[DFT-r2SCAN] rhombohedral perovskite LaCoO₃, under biaxial strain of +0.5% in the (0001) plane: strain normal to the (0001) plane = -0.392 %
[DFT-r2SCAN] rhombohedral Pt₃O₈ [R3̄, no. 148], under biaxial strain of +1% in the (0001) plane: strain normal to the (0001) plane = -0.601 %
[DFT-r2SCAN] rhombohedral IrPtGe₂Si₂ [R3̄m, no. 166], under biaxial strain of -1.2% in the (0001) plane: strain normal to the (0001) plane = 1.424 %
[DFT-r2SCAN] rhombohedral Ta₂Nb₂VC₅ [R3m, no. 160], under biaxial strain of -0.75% in the (0001) plane: strain normal to the (0001) plane = 0.546 %
[DFT-r2SCAN] hexagonal La₂Ni₃Ge [P6̄m2, no. 187], under biaxial strain of -1% in the (0001) plane: strain normal to the (0001) plane = 0.979 %